DFT results

monoclinic hafnia, La–In defect pair (LaHf–InHf) by DFT (r2SCAN) -> binding energy (In_{Hf}⁻¹ + La_{Hf}⁻¹ → (In_{Hf}–La_{Hf})⁻², positive means attraction) -0.09 eV